DFT results

r2SCAN+rVV10 predicts that zinc monoselenide (ZnSe) has a ΔHf of -0.8 eV/atom. Experimentally, it has a formation enthalpy of -38 kcal/mol (298 K).
rMS-RPBEl gives AgSc3As2Se2 (P-4m2, tetragonal) a ΔHf of -0.9 eV/atom.